Computed values

formula & space group & case & method & result \\
\hline
Y$_{4}$Ni$_{3}$C$_{5}$ & No. 12 & - & DFT (r2SCAN) & ρ$_{calc}$ 5.61 g/cc; energy relative to competing phases 49 meV atom⁻¹; E$_{coh}$ 6.12 eV atom⁻¹; N(E$_{F}$) 0.44 per eV per atom \\
Mn$_{11}$Si$_{5}$ & No. 221 & - & DFT (r2SCAN) & lightness (L*) 72; CIELAB a* 2; CIELAB b* -6; C* (CIELAB color) 7 \\
Mg$_{3}$Pd$_{4}$Ag & No. 166 & - & DFT (r2SCAN) & V$_{zz}$ at the Ag nucleus -0.66 ×10²¹ V/m²; EFG asymmetry parameter η at the Ag site 0.00 \\
TlPrTe$_{2}$ & No. 166 & - & r²SCAN+rVV10 and r²SCAN & mean longitudinal optical phonon energy 16 meV \\
Rb$_{2}$SrBeI$_{4}$Br$_{2}$ & No. 36 & - & DFT (r2SCAN) & volume per atom 42.1 Å³ per atom \\
Ti$_{5}$Ge$_{3}$ & No. 193 & - & DFT (r2SCAN) & v$_{F}$ (rms) 2.61 10⁵ m/s; unscreened plasma frequency along a 2.12 eV; ω$_{p}$,b 2.12 eV; ω$_{p}$,c 2.91 eV \\
LaSc$_{2}$Ga$_{2}$N$_{5}$ & No. 166 & - & PET-OMAD-S (machine-learned potential) & bulk elastic modulus 192 GPa \\
Ca$_{3}$LaS$_{4}$ & No. 65 & - & DFT (r2SCAN) & Ca–S nearest-neighbor distance 2.83 Å; La–S nearest-neighbor distance 2.90 Å \\
BaO$_{2}$ & No. 15 & conduction electrons & r²SCAN with spin–orbit coupling & peak relaxation-time-normalized power factor at 600 K with S at least 100 μV K⁻¹ in absolute value 31 ×10¹⁰ W/(m K² s) \\
NaCl(100) on a Sr$_{2}$NI(10$\bar{1}$1) substrate & - & - & r²SCAN+rVV10 & work of separation W$_{sep}$ 0.196 J/m²; minimum interfacial distance 2.98 Å; dipole-induced potential shift at the interface -1.00 eV \\
K2Y4Cu4Se9 & C2/m & neutral Se interstitial, 38-atom cell & hybrid DFT (HSE06) & computed largest energy gap near the Fermi level 1.950 eV; computed highest occupied to lowest unoccupied eigenvalue gap 1.950 eV \\
SrCu3O4 & Cmmm & (111) surface, ending in O over Cu, O and SrCu, from the bulk band edges & hybrid DFT (HSE06) & surface electron affinity χ 2.67 eV \\
Ba$_{4}$CrAs$_{4}$ & No. 137 & - & r²SCAN+rVV10 & volume per atom 33.3 Å³ per atom \\
SrNi$_{2}$(PO$_{4}$)$_{2}$ & No. 2 & - & r²SCAN+U & E_above_hull 0.0 meV atom⁻¹; ρ$_{calc}$ 4.37 g/cc \\
Na2LiTiCl6 & P-3m1 & - & hybrid DFT (HSE06) & ρ$_{calc}$ 1.941 g/cc; mean nearest-neighbour distance 2.505 Å; a-axis lattice constant 7.071 Å; unit-cell edge length c 6.194 Å; average Na-site bond length (9 nearest neighbors) 3.387 Å \\
U$_{2}$Ru$_{3}$Be & No. 166 & - & DFT (r2SCAN) & unscreened Drude plasma energy 3.24 eV; smallest principal Drude plasma energy ħω_p 2.73 eV; −Re(ε)/Im(ε) at a wavelength of 633 nm 0.02; solar-weighted absorptance of an optically thick sample 34 %; luminous transmittance of a 10 nm thick film 11 %; interband ε$_{2}$ averaged over 800–2500 nm 67 \\